Calculated properties

Formula, Symmetry, Theory, Width of hyperbolic range [eV], Mean interband ε2 from 800 to 2500 nm
tetragonal Ga2AuPtY, P4/nmm, r²SCAN, 0.00, 40